At the r²SCAN level, Ta5MnFe4 (P4/mmm) shows an avg. Bader vol. (Ta) of 14.6 Å^3, an avg. Bader vol. (Mn) of 13.8 Å^3 and an avg. Bader vol. (Fe) of 14.0 Å^3. According to r²SCAN, tetragonal Hf2 In1 Pt9 (P4/mmm) has an avg. Bader vol. (Hf) of 11.3 Å^3, an avg. Bader vol. (Pt) of 17.5 Å^3 and an avg. Bader vol. (In) of 13.1 Å^3. According to r2SCAN+rVV10, cubic I3 La3 Pb1 (I4132) has an avg. Bader vol. (Pb) of 45.3 Å^3, an avg. Bader vol. (La) of 26.1 Å^3 and an avg. Bader vol. (I) of 48.5 Å^3. According to r²SCAN, monoclinic Ce1 F7 Na3 (Cm) has an avg. Bader vol. (Na) of 8.6 Å^3, an avg. Bader vol. (Ce) of 15.4 Å^3 and an avg. Bader vol. (F) of 16.6 Å^3. At the r2SCAN+U level, Ba8Mn8O23 (Amm2) shows an avg. Bader vol. (Ba) of 22.7 Å^3, an avg. Bader vol. (Mn) of 7.3 Å^3 and an avg. Bader vol. (O) of 12.8 Å^3. According to r²SCAN, tetragonal F10 Fr4 Pb3 (I4/mmm) has an avg. Bader vol. (Fr) of 41.5 Å^3, an avg. Bader vol. (Pb) of 20.9 Å^3 and an avg. Bader vol. (F) of 17.7 Å^3. At the r2SCAN+rVV10 level, orthorhombic Fe1 Ta1 Te4 (Pmn21) shows an avg. Bader vol. (Fe) of 12.2 Å^3, an avg. Bader vol. (Ta) of 15.1 Å^3 and an avg. Bader vol. (Te) of 31.7 Å^3. At the r2SCAN+rVV10 level, orthorhombic ordered In0.5Ga0.5Cl2 (Pnma) shows an avg. Bader vol. (In) of 32.2 Å^3, an avg. Bader vol. (Ga) of 10.7 Å^3 and an avg. Bader vol. (Cl) of 31.9 Å^3. According to r2SCAN+U, alluaudite-type KCu4(AsO4)3 has an avg. Bader vol. (K) of 16.7 Å^3, an avg. Bader vol. (Cu) of 10.6 Å^3, an avg. Bader vol. (As) of 7.6 Å^3 and an avg. Bader vol. (O) of 13.8 Å^3. At the r2SCAN+U level, monoclinic Ba1 Cu2 O10 Pt1 Sr2 Y2 (Cm) shows an avg. Bader vol. (Ba) of 22.6 Å^3, an avg. Bader vol. (Sr) of 16.8 Å^3, an avg. Bader vol. (Y) of 12.2 Å^3, an avg. Bader vol. (Cu) of 10.3 Å^3, an avg. Bader vol. (Pt) of 11.8 Å^3 and an avg. Bader vol. (O) of 13.5 Å^3. At the r²SCAN level, monoclinic As4 Co2 Hf3 Pd2 (Pm) shows an avg. Bader vol. (Hf) of 13.6 Å^3, an avg. Bader vol. (Co) of 12.5 Å^3, an avg. Bader vol. (Pd) of 18.4 Å^3 and an avg. Bader vol. (As) of 20.4 Å^3. At the r2SCAN+U level, betaI-lithium cobalt orthosilicate shows an avg. Bader vol. (Li) of 3.0 Å^3, an avg. Bader vol. (Co) of 11.1 Å^3, an avg. Bader vol. (Si) of 2.8 Å^3 and an avg. Bader vol. (O) of 15.5 Å^3. At the r²SCAN level, tetragonal In1 La2 Rh5 Zn2 (P4/mbm) shows an avg. Bader vol. (La) of 19.4 Å^3, an avg. Bader vol. (Rh) of 19.6 Å^3, an avg. Bader vol. (Zn) of 11.7 Å^3 and an avg. Bader vol. (In) of 17.9 Å^3. According to r²SCAN, trigonal Nb10 Si7 (P-31m) has an avg. Bader vol. (Nb) of 14.8 Å^3 and an avg. Bader vol. (Si) of 17.7 Å^3. According to r²SCAN, half-Heusler ZrRuTe has an avg. Bader vol. (Zr) of 15.0 Å^3, an avg. Bader vol. (Ru) of 20.8 Å^3 and an avg. Bader vol. (Te) of 26.5 Å^3. At the r²SCAN level, cubic Ag6 Ca3 Mg2 (Im-3m) shows an avg. Bader vol. (Ca) of 17.7 Å^3, an avg. Bader vol. (Mg) of 12.3 Å^3 and an avg. Bader vol. (Ag) of 29.2 Å^3. At the r²SCAN level, tetragonal Mg1 Nb2 Pt9 (P4/mmm) shows an avg. Bader vol. (Mg) of 5.1 Å^3, an avg. Bader vol. (Nb) of 11.5 Å^3 and an avg. Bader vol. (Pt) of 17.6 Å^3. At the r²SCAN level, orthorhombic Ca1 Ir3 Si2 (Imma) shows an avg. Bader vol. (Ca) of 12.8 Å^3, an avg. Bader vol. (Ir) of 21.5 Å^3 and an avg. Bader vol. (Si) of 9.5 Å^3. At the r²SCAN level, orthorhombic Ir1 Ni1 Ru1 V1 (Pmmm) shows an avg. Bader vol. (V) of 8.7 Å^3, an avg. Bader vol. (Ni) of 10.7 Å^3, an avg. Bader vol. (Ru) of 14.6 Å^3 and an avg. Bader vol. (Ir) of 17.0 Å^3. At the r²SCAN level, tetragonal Ca1 Ni4 P2 Sb1 (P4/mmm) shows an avg. Bader vol. (Ca) of 11.9 Å^3, an avg. Bader vol. (Ni) of 13.0 Å^3, an avg. Bader vol. (Sb) of 20.5 Å^3 and an avg. Bader vol. (P) of 17.2 Å^3. At the r²SCAN level, orthorhombic Cu5 Ir1 Zr6 (Cmmm) shows an avg. Bader vol. (Zr) of 15.1 Å^3, an avg. Bader vol. (Ir) of 26.2 Å^3 and an avg. Bader vol. (Cu) of 18.4 Å^3. According to r²SCAN, tetragonal As2 Bi1 O8 Y1 (I-4m2) has an avg. Bader vol. (Y) of 12.2 Å^3, an avg. Bader vol. (Bi) of 15.8 Å^3, an avg. Bader vol. (As) of 7.8 Å^3 and an avg. Bader vol. (O) of 15.1 Å^3. According to r²SCAN, tetragonal Ca4 Ir1 (I41/amd) has an avg. Bader vol. (Ca) of 24.0 Å^3 and an avg. Bader vol. (Ir) of 63.3 Å^3. At the r2SCAN+U+rVV10 level, monoclinic I12 Mn1 V5 (C2/m) shows an avg. Bader vol. (Mn) of 13.5 Å^3, an avg. Bader vol. (V) of 13.3 Å^3 and an avg. Bader vol. (I) of 42.6 Å^3. According to r²SCAN, tetragonal Au1 Ir1 Mg5 (P4/mmm) has an avg. Bader vol. (Mg) of 6.9 Å^3, an avg. Bader vol. (Ir) of 54.3 Å^3 and an avg. Bader vol. (Au) of 44.8 Å^3. At the r2SCAN+rVV10 level, triclinic C14H7N4O12Rb (P-1) shows an avg. Bader vol. (Rb) of 25.0 Å^3, an avg. Bader vol. (C) of 9.1 Å^3, an avg. Bader vol. (O) of 16.5 Å^3, an avg. Bader vol. (N) of 7.1 Å^3 and an avg. Bader vol. (H) of 4.7 Å^3. According to r2SCAN+rVV10, triclinic C16H15BrCl3NO2 (P-1) has an avg. Bader vol. (C) of 9.4 Å^3, an avg. Bader vol. (H) of 6.0 Å^3, an avg. Bader vol. (O) of 16.4 Å^3, an avg. Bader vol. (N) of 14.2 Å^3, an avg. Bader vol. (Br) of 36.5 Å^3 and an avg. Bader vol. (Cl) of 30.2 Å^3. At the r2SCAN+rVV10 level, monoclinic C12H6Li2O4 (dilithium naphthalenedicarboxylate) (P21/c) shows an avg. Bader vol. (Li) of 3.2 Å^3, an avg. Bader vol. (H) of 5.6 Å^3, an avg. Bader vol. (C) of 9.4 Å^3 and an avg. Bader vol. (O) of 17.6 Å^3. According to r²SCAN, La4CoInTe (Cmcm) has an avg. Bader vol. (La) of 26.6 Å^3, an avg. Bader vol. (Co) of 20.4 Å^3, an avg. Bader vol. (In) of 48.9 Å^3 and an avg. Bader vol. (Te) of 46.0 Å^3. At the r²SCAN level, tetragonal Al1 Au2 Ca1 Zn1 (I-4m2) shows an avg. Bader vol. (Ca) of 14.2 Å^3, an avg. Bader vol. (Au) of 30.9 Å^3, an avg. Bader vol. (Zn) of 15.1 Å^3 and an avg. Bader vol. (Al) of 9.4 Å^3. According to r²SCAN, cubic Bi1 Pt1 S1 (P213) has an avg. Bader vol. (Bi) of 22.8 Å^3, an avg. Bader vol. (Pt) of 20.9 Å^3 and an avg. Bader vol. (S) of 20.4 Å^3. At the r²SCAN level, orthorhombic Ba3 In4 Mg4 (Immm) shows an avg. Bader vol. (Ba) of 30.9 Å^3, an avg. Bader vol. (Mg) of 12.4 Å^3 and an avg. Bader vol. (In) of 52.2 Å^3.